First-principles data

DFT-PBEsol run on WN (P63/mmc) finished: volume of the unit cell (4 atoms) = 40.16 Å³